Computed values

According to r2SCAN, CaZrCu2 [P4/mmm] has an energy above hull of 77 meV/atom, a cohesive energy of 3.96 eV/atom, a states at Fermi level of 0.68 per eV per atom, an unenhanced Sommerfeld coefficient of 6.44 mJ/(mol K²) and a density of 5.48 g/cm³.